Simulation summary

At the DFT (PBEsol) level, orthorhombic Cu2GeSe3 (Imm2) shows a lowest optical phonon frequency at Γ (imaginary shown as negative) of 50.65 1/cm, an orientation-averaged linear thermal expansion coefficient α_L(300 K) of 8.480 ppm/K, a thermodynamic Grüneisen parameter γ_th at 300 K of 0.970, a molar heat capacity at constant pressure and 300 K of 143.88 J/(mol K) and an entropy at 298.15 K of 225.30 J/(mol K). Experiment gives it a linear thermal expansion coefficient of 8.4 10⁻⁶/K (300 K), a heat capacity of 148 J/(mol K) (300 K) and a standard entropy of 223.4 J/(mol K) (298 K, EMF).
At the DFT (PBEsol) level, LaCuAl6 (P4/mmm) shows a lowest optical phonon frequency at Γ (imaginary shown as negative) of 79.67 1/cm, an orientation-averaged linear thermal expansion coefficient α_L(300 K) of 12.46 ppm/K, a thermodynamic Grüneisen parameter γ_th at 300 K of 1.525, a molar heat capacity at constant pressure and 300 K of 184.72 J/(mol K) and an entropy at 298.15 K of 228.16 J/(mol K).
At the DFT (r2SCAN) level, Ba2AgO2F (R-3m) shows a lowest optical phonon frequency at Γ (imaginary shown as negative) of 46.32 1/cm, an orientation-averaged linear thermal expansion coefficient α_L(300 K) of 14.82 ppm/K, a thermodynamic Grüneisen parameter γ_th at 300 K of 1.316, a molar heat capacity at constant pressure and 300 K of 137.58 J/(mol K) and an entropy at 298.15 K of 211.86 J/(mol K).
At the PET-OMAD-S (machine-learned potential) level, tetragonal Mg2CuGaTe4 (I-42m) shows a lowest optical phonon frequency at Γ (imaginary shown as negative) of 49.26 1/cm, an orientation-averaged linear thermal expansion coefficient α_L(300 K) of 7.225 ppm/K, a thermodynamic Grüneisen parameter γ_th at 300 K of 0.702, a molar heat capacity at constant pressure and 300 K of 190.72 J/(mol K) and an entropy at 298.15 K of 322.40 J/(mol K).
At the DFT (r2SCAN) level, CaCuP (P63/mmc) shows a lowest optical phonon frequency at Γ (imaginary shown as negative) of 107.9 1/cm, an orientation-averaged linear thermal expansion coefficient α_L(300 K) of 12.85 ppm/K, a thermodynamic Grüneisen parameter γ_th at 300 K of 1.426, a molar heat capacity at constant pressure and 300 K of 70.20 J/(mol K) and an entropy at 298.15 K of 87.87 J/(mol K).
At the PET-OMAD-S (machine-learned potential) level, tetragonal MoRu2Si (P4/mmm) shows a lowest optical phonon frequency at Γ (imaginary shown as negative) of 147.4 1/cm, an orientation-averaged linear thermal expansion coefficient α_L(300 K) of 7.536 ppm/K, a thermodynamic Grüneisen parameter γ_th at 300 K of 2.187, a molar heat capacity at constant pressure and 300 K of 91.80 J/(mol K) and an entropy at 298.15 K of 110.12 J/(mol K).
At the PET-OMAD-S (machine-learned potential) level, hexagonal Na3Sb (P6_3/mmc) shows a lowest optical phonon frequency at Γ (imaginary shown as negative) of 45.68 1/cm, an orientation-averaged linear thermal expansion coefficient α_L(300 K) of 27.54 ppm/K, an α_⊥c(300 K) of 35.38 ppm/K, a linear thermal expansion coefficient parallel to the c axis at 300 K of 11.87 ppm/K, a thermodynamic Grüneisen parameter γ_th at 300 K of 1.160 and a molar heat capacity at constant pressure and 300 K of 99.48 J/(mol K).
At the PET-OMAD-S (machine-learned potential) level, ZrNiSi4 (R-3m) shows a lowest optical phonon frequency at Γ (imaginary shown as negative) of 135.8 1/cm, an orientation-averaged linear thermal expansion coefficient α_L(300 K) of 8.900 ppm/K, an α_⊥c(300 K) of 7.277 ppm/K, a linear thermal expansion coefficient parallel to the c axis at 300 K of 12.15 ppm/K, a thermodynamic Grüneisen parameter γ_th at 300 K of 1.520 and a molar heat capacity at constant pressure and 300 K of 130.50 J/(mol K).